First-principles data

r²SCAN+U predicts that Mn4NCl5 (I-4, tetragonal) has a cell volume (20 atoms) of 515.4 Å³.
DFT (PBE) predicts that CsYSn2S6 (Cmcm, orthorhombic) has a cell volume (40 atoms) of 1321 Å³.
vdW-DF-cx gives Pt (platinum) a cell volume of 60.65 Å³, a number of atoms in the cell of 4 and a volume per atom of 15.16 Å³.
HSE06 hybrid DFT gives Ga4Al3As7 (R3, rhombohedral) a cell volume (hexagonal axes) of 960.7 Å³, a number of formula units Z of 3 and a volume per atom of 22.87 Å³.
PET-MAD-S 1.6 (machine-learned potential) gives CaCdSi (Cmcm, orthorhombic) a cell volume (12 atoms) of 284.1 Å³ and a volume per atom of 23.67 Å³.
r2SCAN meta-GGA predicts that Cd2Zn2PSeSBr (P21) has a cell volume (32 atoms) of 797.8 Å³.
SevenNet-0 (machine-learned potential) predicts that WAs (I41md, tetragonal) has a cell volume (8 atoms) of 132.8 Å³ and a volume per atom of 16.60 Å³.
HSE06 hybrid DFT gives VRh (Cmmm) a cell volume (Z = 4) of 105.8 Å³.